formula; space group; theory; result
CaMg5; Cmmm; r2SCAN meta-GGA; "energy above the convex hull 57 meV/atom; energy of cohesion 1.78 eV/atom; D(EF) 0.54 per eV per atom; γ_band 7.62 mJ/(mol K²); theoretical density 1.76 g/cc"
Ca₂YZn₃; P4/mmm; r2SCAN meta-GGA; "energy above the convex hull 26 meV/atom; energy of cohesion 2.40 eV/atom; D(EF) 0.59 per eV per atom; γ_band 8.34 mJ/(mol K²); theoretical density 4.26 g/cc"
Li₂VF₆; P4₂/mnm; r²SCAN+U; "heat capacity at constant volume (50 K) 23.4 J/(mol K); heat capacity at constant volume (100 K) 75.6 J/(mol K); heat capacity at constant volume (200 K) 147.6 J/(mol K); heat capacity at constant volume (298 K) 180.9 J/(mol K); heat capacity at constant volume (600 K) 211.5 J/(mol K); heat capacity at constant volume (1000 K) 219.6 J/(mol K)"
Y3NS3; Pnma; r2SCAN meta-GGA; "heat capacity at constant volume (50 K) 32.9 J/(mol K); heat capacity at constant volume (100 K) 86.1 J/(mol K); heat capacity at constant volume (200 K) 136.5 J/(mol K); heat capacity at constant volume (298 K) 154.7 J/(mol K); heat capacity at constant volume (600 K) 168.7 J/(mol K); heat capacity at constant volume (1000 K) 172.2 J/(mol K)"